DFT results

According to r2SCAN+U, TaTiCoO6 (space group #102) has a cell volume (18 atoms) of 185.9 Å³.
According to r2SCAN, wurtzite SiGe has a cell volume of 85.20 Å³ and a number of formula units Z of 2.
At the PET-MAD-S 1.6 (machine-learned potential) level, baddeleyite-type TiO2 (space group P21/c) shows a volume of the unit cell of 117.7 Å³ and a number of atoms in the cell of 12.
At the HSE06 level, SnAg2MgTeSe3 (space group #8) shows a volume of the unit cell (Z = 2) of 464.0 Å³.
At the r2SCAN+rVV10 level, Al2In3Ti3 (space group #189) shows a volume of the conventional unit cell of 146.4 Å³ and a number of atoms in the cell of 8.
At the MACE-MPA-0 (machine-learned potential) level, Ce2ZrO6 (space group P-3m1) shows a volume of the unit cell of 115.5 Å³ and a number of atoms in the cell of 9.
According to r2SCAN, Zn2SiGeSb4 (space group #82) has a cell volume of 447.3 Å³, a number of formula units Z of 2 and a volume per atom of 27.96 Å³.
According to vdW-DF2, HfLi2Rb2Se4 (space group #21) has a volume of the conventional unit cell (Z = 2) of 566.9 Å³.